Computed values

YAm2O6 (Immm) by r2SCAN => yttrium 4d occupation number per atom 1.1, E$_F$-referenced center of mass of the occupied Y 4d partial DOS -3.55 eV, americium 6d occupation number per atom 1.3, E$_F$-referenced center of mass of the occupied Am 6d partial DOS -4.04 eV, americium 5f occupation number per atom 5.9, E$_F$-referenced center of mass of the occupied Am 5f partial DOS -1.54 eV
La2Cu3AgGe4 (P-4m2) by r2SCAN => volume per atom 19 Å³/atom
CuRa$_2$O$_2$Br (#166) by r²SCAN+rVV10 => nearest-neighbour bond length d(Cu–O) 1.78 Å, nearest-neighbour bond length d(Ra–O) 2.65 Å, nearest-neighbour bond length d(Ra–Br) 3.53 Å
bismuth tin selenide (Bi$_2$Sn$_3$Se$_6$) (#166) by r²SCAN+rVV10 => mean force-constant self-term for Bi 80 N/m, mean force-constant self-term for Sn 47 N/m, mean force-constant self-term for Se 63 N/m
intermetallic ThCo$_2$Sn$_2$ (001) (#129), top layer half a layer of Sn, then Co by r2SCAN => isotropic surface stress f (tensile positive) -4.7 N/m
intermetallic LaYPtCu (#38) by r2SCAN => elastic constant C$_{44}$ 17.6 GPa, elastic constant C$_{55}$ 29.7 GPa, elastic constant C$_{66}$ 24.6 GPa
Ag$_2$BaSiSe$_2$S$_2$ (#5) by r2SCAN => refractive index for polarisation parallel to the b-axis 2.383, index of refraction (polarization at polar angle 53° from z, azimuth 0° from x) 2.495, index of refraction (polarization at polar angle 37° from z, azimuth 180° from x) 2.568
Y2Mn12GaGe11 (P6mm) by r2SCAN => saturation magnetic polarisation J$_s$ 0.020 T, spin polarisation at the Fermi level -21 %
strontium tin nitride (Sr$_3$SnN) (#12) by HSE06 => computed direct gap E$_g$^dir 0.71 eV, computed E$_g$ (with SOC) 0.43 eV, computed direct gap E$_g$,dir with spin-orbit coupling included 0.64 eV
cesium sodium iridium hydride (Cs$_2$NaIrH$_6$) (#164) by r2SCAN => ratio of bulk modulus to shear modulus 1.67, longitudinal wave speed c$_L$ 2.31 km/s, transverse sound velocity 1.33 km/s, mean sound speed 1.48 km/s, Debye temperature 163 K, minimal lattice thermal conductivity (k$_{min}$) 0.38 W/(m·K)
molybdenum nickel silicide (MoNiSi) (#11) by r2SCAN => absorptive part of the interband relative permittivity at 0.5 eV 79, absorptive part of the interband relative permittivity at 0.75 eV 51, absorptive part of the interband relative permittivity at 1 eV 30, absorptive part of the interband relative permittivity at 1.25 eV 24, absorptive part of the interband relative permittivity at 1.5 eV 27, absorptive part of the interband relative permittivity at 2 eV 23
Sr$_2$CaAs$_2$O$_8$ (#166) by r2SCAN => shear modulus μ 43.7 GPa, E-modulus 114 GPa, transverse contraction ratio 0.30, density 4.65 g/cc, bulk modulus B 94.7 GPa, universal elastic anisotropy (A$_U$) 0.43